Bi2Te3, neutral Bi vacancy (5-fold site) in a sheet, 30-atom cell by BLYP → valence band maximum below the vacuum level 4.16 eV